Simulation summary

Compound, Space group, Functional, Result
tetragonal Mn-Cu-Ga compound Mn2CuGa, P4/mmm, DFT-LDA, unit cell volume (Z = 1) 46.68 Å³
rhombohedral Fe2InTaO6 (iron indium tantalum oxide), R3, PET-OMat-S (machine-learned potential), "volume of the unit cell (hexagonal axes, Z = 3) 360.2 Å³"